Calculated properties

crystal; symmetry; method; result
Co3Sn4; R-3m; GGA-PBEsol; "volume of the unit cell (hexagonal axes) 350.5 Å³; number of formula units Z 3"
rhombohedral As4In8P3Sb; R3m, No. 160; GGA-PBEsol; "volume of the unit cell (hexagonal axes) 1340 Å³; number of formula units Z 3"
cubic strontium; Fm-3m, No. 225; r²SCAN; volume of the unit cell (4 atoms) 226.7 Å³
monoclinic Br2ClHRb4; P2/m, No. 10; SevenNet-0 (machine-learned potential); "volume of the unit cell 314.0 Å³; number of atoms in the cell 8"